* LaMgPt<sub>4</sub>Ga<sub>2</sub> [#166]: DFT-r2SCAN resistivity times mean free path along worst axis 24.9 ×10⁻¹⁶ Ω m²